1. Sr2Pd3Ag4 (space group Fmmm): MACE-MPA-0 (machine-learned potential) cell volume V (36 atoms) 763.9 Å³
2. AlPd2 (space group #62): vdW-DF3-opt2 unit cell volume (12 atoms) 173.0 Å³
3. SnCo2BaN2 (space group #1): r²SCAN unit cell volume 330.5 Å³, number of formula units Z 3
4. CuCsSe (space group #194): PET-MAD-S 1.6 (machine-learned potential) conventional cell volume 171.4 Å³, number of atoms in the cell 6, volume per atom 28.57 Å³